1. (001)-oriented RbSmC$_2$O$_6$ surface (C2/c, #15), 13.3 Å film: PET-OMat-S (machine-learned potential) surface energy γ 0.29 J/m²
2. (210)-oriented ScNi$_3$ surface (Pm-3m, #221): DFT (r2SCAN) surface energy γ 2.17 J/m²
3. (011)-oriented palladium tetrafluoride surface (Fdd2, #43): DFT (r2SCAN) (remark: may be polar) surface energy γ 0.39 J/m²
4. (001)-oriented CuRu$_2$O$_6$ surface (P4$_2$/mnm, #136), terminated by RuO$_2$ over CuO$_2$: DFT (r2SCAN) surface energy γ 1.16 J/m²
5. YCo5 (P6/mmm), (21-32) surface: DFT (r2SCAN) surface energy γ 2.10 J/m²
6. (10-12)-oriented Ta$_2$SiC surface (P6$_3$/mmc, #194): DFT (r2SCAN) surface energy γ 2.47 J/m²
7. (110)-oriented HfTi$_2$V$_2$N$_5$ surface (I4/mmm, #139), 8.5 Å film: r²SCAN+SOC (remark: doubtful: it includes the strain energy of another functional's geometry) surface energy γ 1.30 J/m²
8. AgCu (P21/m), (001) surface, 17.9 Å film: DFT (PBEsol) surface energy γ 1.32 J/m²